Simulation summary

Q: What does DFT-r2SCAN give for SrRhSn (C2/m, #12)?
A: The distance between the nearest rhodium and tin atoms is 2.61 Å and the distance between the nearest strontium and rhodium atoms is 2.91 Å.

Task: estimate the DFT-r2SCAN result for RbCd3V3O11 (P21/c, #14).
Answer: distance between the nearest vanadium and oxygen atoms 1.66 Å, distance between the nearest cadmium and oxygen atoms 2.17 Å and distance between the nearest rubidium and oxygen atoms 2.95 Å

Q: What does DFT-r2SCAN give for Ca2Ni3Al9 (Cmcm, #63)?
A: The distance between the nearest nickel and aluminum atoms is 2.50 Å and the distance between the nearest calcium and aluminum atoms is 2.97 Å.

Task: estimate the DFT-r2SCAN result for ScAs3O9 (Cc, #9).
Answer: distance between the nearest arsenic and oxygen atoms 1.63 Å and distance between the nearest scandium and oxygen atoms 2.08 Å

Q: What does DFT-r2SCAN give for CeCuAsH (P-3m1)?
A: The distance between the nearest copper and hydrogen atoms is 1.64 Å, the distance between the nearest cerium and hydrogen atoms is 2.43 Å, the distance between the nearest copper and arsenic atoms is 2.43 Å and the distance between the nearest cerium and arsenic atoms is 3.04 Å.

Task: estimate the r²SCAN+U result for CoVO4 (C2/m, #12).
Answer: distance between the nearest vanadium and oxygen atoms 1.63 Å and distance between the nearest cobalt and oxygen atoms 1.87 Å

Q: What does DFT-r2SCAN give for Mn3CuAl4 (Pmmm, #47)?
A: The distance between the nearest copper and aluminum atoms is 2.61 Å and the distance between the nearest manganese and aluminum atoms is 2.61 Å.

Q: What does r²SCAN+U+rVV10 give for Rb2CaMnCl6 (Fm-3m, #225)?
A: The distance between the nearest manganese and chlorine atoms is 2.51 Å, the distance between the nearest calcium and chlorine atoms is 2.67 Å and the distance between the nearest rubidium and chlorine atoms is 3.66 Å.

Task: estimate the DFT-r2SCAN result for Mn6ZnGaN2 (Fm-3m).
Answer: distance between the nearest manganese and nitrogen atoms 1.97 Å, distance between the nearest manganese and gallium atoms 2.78 Å and distance between the nearest manganese and zinc atoms 2.78 Å

Task: estimate the r²SCAN+U result for Cs3MnF5 (I4/mcm, #140).
Answer: distance between the nearest manganese and fluorine atoms 1.98 Å and distance between the nearest cesium and fluorine atoms 2.92 Å

Task: estimate the r²SCAN+rVV10 result for Tl2InP2S7 (C2/m, #12).
Answer: distance between the nearest phosphorus and sulfur atoms 2.00 Å, distance between the nearest indium and sulfur atoms 2.54 Å and distance between the nearest thallium and sulfur atoms 3.19 Å

Q: What does r²SCAN+rVV10 give for platinum monobromide (PtBr) (R-3m, #166)?
A: The distance between the nearest platinum and bromine atoms is 2.58 Å and the first-neighbor distance r(Pt–Pt) is 2.58 Å.

Q: What does DFT-r2SCAN give for Ba4Ag3Au (Pm)?
A: The first-neighbor distance r(Ag–Ag) is 2.94 Å, the distance between the nearest silver and gold atoms is 3.03 Å, the distance between the nearest barium and silver atoms is 3.42 Å and the distance between the nearest barium and gold atoms is 3.44 Å.

Q: What does r²SCAN+rVV10 give for RbSnGeCl5 (C2/c)?
A: The distance between the nearest germanium and chlorine atoms is 2.39 Å, the distance between the nearest tin and chlorine atoms is 2.77 Å and the distance between the nearest rubidium and chlorine atoms is 3.24 Å.

Task: estimate the DFT-r2SCAN result for CaMg2Ga2 (C2/m, #12).
Answer: first-neighbor distance r(Ga–Ga) 2.53 Å, distance between the nearest magnesium and gallium atoms 2.72 Å and distance between the nearest calcium and gallium atoms 3.20 Å

Task: estimate the DFT-r2SCAN result for ordered Ba0.2Sr0.8Mg (P4/mmm, #123).
Answer: distance between the nearest strontium and magnesium atoms 3.62 Å and distance between the nearest barium and magnesium atoms 3.79 Å

Task: estimate the DFT-r2SCAN result for CaYPuO6 (P-31c).
Answer: distance between the nearest plutonium and oxygen atoms 2.00 Å, distance between the nearest yttrium and oxygen atoms 2.26 Å and distance between the nearest calcium and oxygen atoms 2.42 Å

Task: estimate the r²SCAN+rVV10 result for Pt(NH3)2(OH)Cl·H2O (P21/c).
Answer: distance between the nearest hydrogen and oxygen atoms 0.98 Å, distance between the nearest nitrogen and hydrogen atoms 1.02 Å, distance between the nearest platinum and oxygen atoms 2.01 Å and distance between the nearest platinum and chlorine atoms 2.31 Å

Q: What does DFT-r2SCAN give for BaGa2 (Imma, #74)?
A: The first-neighbor distance r(Ga–Ga) is 2.76 Å and the distance between the nearest barium and gallium atoms is 3.29 Å.

Task: estimate the r²SCAN+rVV10 result for C10H4CuN5O2 (P-1).
Answer: distance between the nearest nitrogen and hydrogen atoms 1.03 Å, distance between the nearest carbon and hydrogen atoms 1.09 Å, distance between the nearest carbon and nitrogen atoms 1.15 Å, distance between the nearest carbon and oxygen atoms 1.21 Å, first-neighbor distance r(C–C) 1.39 Å and distance between the nearest copper and nitrogen atoms 1.92 Å

Task: estimate the r²SCAN+rVV10 result for ordered Cd0.5Zn0.5Cl2 (C2/m, #12).
Answer: distance between the nearest zinc and chlorine atoms 2.45 Å and distance between the nearest cadmium and chlorine atoms 2.61 Å

Task: estimate the r²SCAN+rVV10 result for NaAgRe2O8 (C2/m, #12).
Answer: distance between the nearest rhenium and oxygen atoms 1.73 Å, distance between the nearest sodium and oxygen atoms 2.28 Å and distance between the nearest silver and oxygen atoms 2.42 Å

Q: What does DFT-r2SCAN give for Ba4Pu3O10 (I4/mmm)?
A: The distance between the nearest plutonium and oxygen atoms is 2.19 Å and the distance between the nearest barium and oxygen atoms is 2.54 Å.

Task: estimate the DFT-r2SCAN result for Sr4MgGa3 (Pmm2, #25).
Answer: first-neighbor distance r(Ga–Ga) 2.60 Å, distance between the nearest magnesium and gallium atoms 2.77 Å, distance between the nearest strontium and gallium atoms 3.34 Å and distance between the nearest strontium and magnesium atoms 3.52 Å

Task: estimate the r²SCAN+U+rVV10 result for CeCoCl6 (P-1, #2).
Answer: distance between the nearest cobalt and chlorine atoms 2.44 Å and distance between the nearest cerium and chlorine atoms 2.61 Å

Task: estimate the DFT-r2SCAN result for Sr2NiH4 (Pmmn).
Answer: distance between the nearest nickel and hydrogen atoms 1.56 Å and distance between the nearest strontium and hydrogen atoms 2.54 Å

Q: What does DFT-r2SCAN give for YSc3Se6 (P21/m, #11)?
A: The distance between the nearest scandium and selenium atoms is 2.62 Å and the distance between the nearest yttrium and selenium atoms is 2.87 Å.

Task: estimate the DFT-r2SCAN result for Mg4Pd2In3 (C2/m, #12).
Answer: distance between the nearest magnesium and palladium atoms 2.70 Å and distance between the nearest palladium and indium atoms 2.80 Å

Q: What does DFT-r2SCAN give for Ca2Sc3S6 (C2/m, #12)?
A: The distance between the nearest scandium and sulfur atoms is 2.60 Å and the distance between the nearest calcium and sulfur atoms is 2.79 Å.

Q: What does r²SCAN+rVV10 give for BiCdO2At (P21/m, #11)?
A: The distance between the nearest bismuth and oxygen atoms is 2.15 Å, the distance between the nearest cadmium and oxygen atoms is 2.26 Å and the distance between the nearest cadmium and astatine atoms is 2.94 Å.

Task: estimate the DFT-r2SCAN result for La4ZnSi (F-43m).
Answer: distance between the nearest lanthanum and silicon atoms 3.02 Å and distance between the nearest lanthanum and zinc atoms 3.33 Å

Task: estimate the r²SCAN+rVV10 result for Fr3TcO4 (Pmn21, #31).
Answer: distance between the nearest technetium and oxygen atoms 1.83 Å and distance between the nearest francium and oxygen atoms 2.90 Å